rhombohedral Co-Ni compound CoNi (R-3m, #166) by HSE06 (remark: doubtful: the run may have ended in a false, metastable or unconverged electronic or spin state) → magnetic moment per formula unit 2.81 μB
orthorhombic calcium magnesium oxide (Ca2MgO3) (Imm2, #44) by r2SCAN → magnetic moment 0.00 μB per formula unit
monoclinic BiMnO2F2 (C2/c, #15) by r2SCAN (remark: other calculations of this phase find no net moment) → net magnetic moment per formula unit 4.00 μB
Li3FeO4 (Pmn21) by r²SCAN+U → magnetic moment per formula unit 0.00 μB
orthorhombic Cs3AsO4 (Pmmn, #59) by PBE → magnetic moment 0.00 μB/formula unit
tetragonal Cs2SbCl6 (I41/amd, #141) by HSEsol → net moment 0.00 μB/formula unit
RhAuSn2 (P21/m) by r2SCAN → total magnetic moment 0.00 μB per formula unit
triclinic Cu2NiTeO5 (P-1, #2) by r²SCAN+U → net magnetic moment 0.00 μB/formula unit
TiNbTe4 (P21/m) by r²SCAN+D4 → magnetic moment 0.00 μB/formula unit
La2ZnSnBi3 (P-4m2) by r²SCAN+rVV10 → magnetic moment 0.00 μB/formula unit
orthorhombic Gd4GaSbS9 (Aea2, #41) by r²SCANh (remark: in its own antiferromagnetic order) → net magnetic moment 0.00 μB per formula unit
tetragonal iron lead silicide (Fe6PbSi) (P4/mmm, #123) by SOGGA11 → magnetic moment 11.98 μB per formula unit